Crystal & Symmetry & Theory & Remark & Result \\
\hline
Ge$_{2}$Si$_{3}$Sn$_{5}$ & No. 160 & PET-OMAD-S (machine-learned potential) & - & cell volume V (hexagonal axes) 824.9 Å³; number of formula units Z 3 \\
BC$_{3}$ & No. 166 & rev-vdW-DF2 & - & cell volume V (hexagonal axes) 241.9 Å³; number of formula units Z 6 \\
Cd2AsBr & P2/m & r2SCAN+rVV10 & - & cell volume V 228.2 Å³; number of formula units Z 2; volume per atom 28.53 Å³ \\
Ta2O5 & Pmm2 & LDA & - & cell volume V 170.1 Å³; number of formula units Z 2 \\
DyPtBi & F-43m & PBEsol & - & cell volume V (Z = 4) 296.0 Å³ \\
AgGe$_{4}$Pd$_{3}$Pt$_{8}$ & No. 8 & PBEsol & - & cell volume V (Z = 2) 481.4 Å³ \\
Sn2Si3Ge5 & Imm2 & PET-OMAD-S (machine-learned potential) & - & cell volume V 476.9 Å³; number of formula units Z 2; volume per atom 23.84 Å³ \\
V$_{2}$W & No. 139 & PBEsol & - & cell volume V 82.76 Å³; number of atoms in the cell 6 \\
Na$_{2}$SeSnTe$_{3}$Zn & No. 8 & MACE-MPA-0 (machine-learned potential) & - & cell volume V (Z = 2) 559.7 Å³ \\
Cu2InGaTe2Se2 & C2 & r2SCAN+rVV10 & - & cell volume V 408.8 Å³; number of formula units Z 2; volume per atom 25.55 Å³ \\
PtS$_{2}$ & No. 164 & PET-MAD-S 1.6+D3(BJ) (machine-learned potential) & doubtful: it relaxed to a cell whose proportions differ from the given one's by over 8% & cell volume V (3 atoms) 55.56 Å³; volume per atom 18.52 Å³ \\
Mn$_{2}$Si$_{2}$Tb & No. 139 & r²SCAN & - & cell volume V 166.3 Å³; number of formula units Z 2 \\
AsLa$_{2}$N & No. 123 & PBEsol+D3 & - & cell volume V (Z = 1) 93.60 Å³ \\
AgLaLi$_{2}$P$_{2}$ & No. 164 & HSE06 & - & cell volume V 108.6 Å³; number of formula units Z 1; volume per atom 18.10 Å³ \\
BaF$_{4}$La$_{2}$Se$_{2}$ & No. 139 & r²SCAN & - & cell volume V 364.5 Å³; number of formula units Z 2 \\
B$_{2}$Li$_{5}$N$_{4}$Na & No. 10 & r²SCAN & - & cell volume V 117.5 Å³; number of atoms in the cell 12 \\